Formula & Space group & Theory & Unit cell volume [Å³] & Number of formula units Z & Volume per atom [Å³] \\
\hline
TaW5Re & Fmm2 & DFT (PBEsol) & 441.5 & 4 & 15.77 \\